Computed values

- ordered In$_2$Se$_{0.5}$S$_{2.5}$ (space group Pmmn, #59): HSE06+SOC σ$_a$/τ (undoped, 900 K) 0.0027 ×10¹⁸ per Ω m s, relaxation-time-normalized electrical conductivity of the undoped crystal parallel to the b axis at 900 K 0.0033 ×10¹⁸ per Ω m s, σ$_{cc}$/τ at zero doping and T = 900 K 0.0028 ×10¹⁸ per Ω m s
- HoAgSn (space group P6$_3$mc, #186): r2SCAN+SOC (remark: The undoped crystal's own electrons and holes change the coefficient by 10 μV/K or more up to 10²⁰ per cm³ at 300 K, up to 10²⁰ at 600 K and up to 10²¹ at 900 K, and the second set's often at heavier doping and lower temperature too. Those values, of which some even have their sign reversed, hang on the overlap, and on giving electrons and holes the same relaxation time. r2SCAN can close a real gap. In the DFT code and without spin-orbit coupling, HSE06 gives these bands no gap) intrinsic conductivity per unit relaxation time (σ/τ) at T = 300 K 77 ×10¹⁸ per Ω m s, intrinsic conductivity per unit relaxation time (σ/τ) at T = 600 K 77 ×10¹⁸ per Ω m s, intrinsic conductivity per unit relaxation time (σ/τ) at T = 900 K 78 ×10¹⁸ per Ω m s
- AlGeSe (space group R-3m): r2SCAN+SOC (remark: The undoped crystal's own electrons and holes change the coefficient by 10 μV/K or more up to 10¹⁸ per cm³ at 900 K, and the second set's often at heavier doping and lower temperature too. Those values hang on the gap, and on giving electrons and holes the same relaxation time. r2SCAN usually makes a gap too narrow. HSE06 gives these bands a gap of 1.27 eV) intrinsic conductivity per unit relaxation time (σ/τ) at T = 600 K 0.00047 ×10¹⁸ per Ω m s, intrinsic conductivity per unit relaxation time (σ/τ) at T = 900 K 0.021 ×10¹⁸ per Ω m s
- Sr2CaBi2 (space group P-3m1): r2SCAN+SOC (remark: The undoped crystal's own electrons and holes change the coefficient by 10 μV/K or more up to 10¹⁸ per cm³ at 600 K and up to 10¹⁹ at 900 K, and the second set's often at heavier doping and lower temperature too. Those values hang on the gap, and on giving electrons and holes the same relaxation time. r2SCAN usually makes a gap too narrow. HSE06 gives these bands a gap of 0.32 eV) σ$_a$/τ (undoped, 300 K) 0.00027 ×10¹⁸ per Ω m s, σ$_a$/τ (undoped, 600 K) 0.039 ×10¹⁸ per Ω m s, σ$_a$/τ (undoped, 900 K) 0.28 ×10¹⁸ per Ω m s, σ$_{cc}$/τ at zero doping and T = 300 K 0.00056 ×10¹⁸ per Ω m s, σ$_{cc}$/τ at zero doping and T = 600 K 0.081 ×10¹⁸ per Ω m s, σ$_{cc}$/τ at zero doping and T = 900 K 0.60 ×10¹⁸ per Ω m s
- Hf2N2S (space group P-3m1): HSE06+SOC σ$_a$/τ (undoped, 900 K) 8.2e-05 ×10¹⁸ per Ω m s, σ$_{cc}$/τ at zero doping and T = 900 K 7.6e-05 ×10¹⁸ per Ω m s
- Sr$_3$Al$_2$Ge$_4$ (space group C2/m, #12): r2SCAN+SOC (remark: The undoped crystal's own electrons and holes change the coefficient by 10 μV/K or more up to 10¹⁹ per cm³ at 300 K, up to 10²⁰ at 600 K and up to 10²⁰ at 900 K, and the second set's often at heavier doping and lower temperature too. Those values, of which some even have their sign reversed, hang on the overlap, and on giving electrons and holes the same relaxation time. r2SCAN can close a real gap. HSE06 gives these bands no gap) undoped conductivity-to-relaxation-time ratio in the third most conductive principal direction at 300 K 2.0 ×10¹⁸ per Ω m s, undoped conductivity-to-relaxation-time ratio in the third most conductive principal direction at 600 K 3.4 ×10¹⁸ per Ω m s, undoped conductivity-to-relaxation-time ratio in the third most conductive principal direction at 900 K 5.3 ×10¹⁸ per Ω m s
- Ti3O3N2 (space group Cmcm): r2SCAN+SOC intrinsic conductivity per unit relaxation time (σ/τ) at T = 900 K 6.1e-05 ×10¹⁸ per Ω m s
- DyAgTe$_2$ (space group P$\bar{4}$2$_1$m, #113): HSE06 hybrid DFT intrinsic conductivity per unit relaxation time (σ/τ) at T = 900 K 0.00088 ×10¹⁸ per Ω m s
- ordered W$_{0.75}$Mo$_{0.25}$Se$_2$ (space group P$\bar{6}$m2, #187): HSE06+SOC intrinsic conductivity per unit relaxation time (σ/τ) at T = 600 K 2.4e-05 ×10¹⁸ per Ω m s, intrinsic conductivity per unit relaxation time (σ/τ) at T = 900 K 0.0032 ×10¹⁸ per Ω m s
- KAuTe (space group P6$_3$/mmc, #194): r2SCAN+SOC (remark: The undoped crystal's own electrons and holes change the coefficient by 10 μV/K or more up to 10²⁰ per cm³ at 300 K, up to 10²⁰ at 600 K and up to 10²⁰ at 900 K, and the second set's often at heavier doping and lower temperature too. Those values, of which some even have their sign reversed, hang on the overlap, and on giving electrons and holes the same relaxation time. r2SCAN can close a real gap) intrinsic conductivity per unit relaxation time (σ/τ) at T = 300 K 5.8 ×10¹⁸ per Ω m s, intrinsic conductivity per unit relaxation time (σ/τ) at T = 600 K 9.8 ×10¹⁸ per Ω m s, intrinsic conductivity per unit relaxation time (σ/τ) at T = 900 K 14 ×10¹⁸ per Ω m s
- CaIr2B2 (space group Fddd): HSE06+SOC intrinsic conductivity per unit relaxation time (σ/τ) at T = 300 K 110 ×10¹⁸ per Ω m s, intrinsic conductivity per unit relaxation time (σ/τ) at T = 600 K 110 ×10¹⁸ per Ω m s, intrinsic conductivity per unit relaxation time (σ/τ) at T = 900 K 110 ×10¹⁸ per Ω m s
- 2H-MoTe2 (space group P63/mmc): HSE06+SOC intrinsic conductivity per unit relaxation time (σ/τ) at T = 600 K 0.00022 ×10¹⁸ per Ω m s, intrinsic conductivity per unit relaxation time (σ/τ) at T = 900 K 0.016 ×10¹⁸ per Ω m s
- LaY$_2$N$_3$ (space group C2/m, #12): HSE06+SOC intrinsic conductivity per unit relaxation time (σ/τ) at T = 600 K 0.00042 ×10¹⁸ per Ω m s, intrinsic conductivity per unit relaxation time (σ/τ) at T = 900 K 0.026 ×10¹⁸ per Ω m s